Calculations on monoclinic LaLuO₈Ta₂ (space group #5) with r2SCAN+D3(BJ) yield a minimum optical phonon frequency ω_min at the Γ point (imaginary modes negative) of 100.2 cm⁻¹, a one-third of the trace of the high-frequency dielectric tensor of 4.384 and a long-wavelength refractive index n∞ averaged over polarisation directions of 2.094.
With r²SCAN, we obtain for trigonal Ge₂O₇Tl₆ (space group #147) a splitting of the top two valence bands of 0.43 eV.
With r²SCAN, we obtain for VPdAs (space group P-62m) a maximum local magnetic moment of 2.21 μ_B, a magnetization of 0.00 T, a spin polarization ratio at the Fermi energy (absolute value) of 0.00 % and an energy advantage of parallel spin alignment over the best alternative arrangement of -65 meV per magnetic atom.
With r²SCAN, we obtain for tetragonal Ag₃CuS₂ (space group #88) a static dielectric constant ε0 of 16.
Calculations on orthorhombic Cu₃Y (space group #59) with r²SCAN yield a plasma frequency of 4.87 eV, a vF,rms of 4.87 ×10⁵ m/s, an interconnect figure of merit ρλ of 11.6 ×10⁻¹⁶ Ω m², an ωp,min of 3.53 eV, a maximum plasma frequency of 5.74 eV and a resistivity scaling figure of merit ρλ for the best axis of 8.74 ×10⁻¹⁶ Ω m².
With r²SCAN, we obtain for tetragonal As₂Cu₂Sr (space group #129) a bare conduction-electron plasma energy Ep of 4.59 eV, a smallest principal value of unscreened ħω_p of 2.46 eV, a first (lowest) plasmon energy of 14.63 eV, a total solar absorptance of an opaque surface of 49 %, a VLT (10 nm film) of 56 % and a hyperbolic bandwidth of 0.39 eV.
With r2SCAN+rVV10 with HSE06 band edges, we obtain for I41/a CaZnF4(001) on Fm-3m KBr(100) a valence band offset ΔEv (positive if lower in the substrate) of -2.75 eV and a conduction band offset ΔEc (positive if lower in the substrate) of -0.440 eV.
Calculations on Ruddlesden–Popper Ba₃O₇Zr₂ with r²SCAN yield a me* (DOS) of 1.1 m0, a Nc at 300 K of 3e+19 cm⁻³, a splitting between the lowest and second-lowest conduction bands of 0.14 eV, an effective hole mass of 3.7 m0, a valence-band density-of-states effective mass of 7.0 m0 and an effective DOS Nv (T = 300 K) of 4.6e+20 cm⁻³.
With HSE, we obtain for FeB (space group Cmcm) (+1.2% biaxial strain in the (001) plane) a calculated energy gap of 0.0 eV. In experiments on unstrained FeB (Pnma), the band gap is 0 eV (a metal, no gap).
Calculations on a MoSTe/PtTeSe van der Waals heterostructure with r2SCAN+rVV10 (remark: unreliable, as it has next to no gap) yield an interlayer binding energy of 16.7 meV Å⁻² and a van der Waals gap of 3.63 Å.
Calculations on CaCo2Si4O12 (space group C2) with r2SCAN+U yield a TCW of -79 K.
Calculations on triclinic C₁₄H₁₃BrO₄ (space group #2) with r2SCAN+rVV10 yield an energy above the hull (EAH) of 273 meV atom⁻¹, a cohesive energy Ec of 4.93 eV atom⁻¹ and a theoretical density of 1.72 g/cm^3.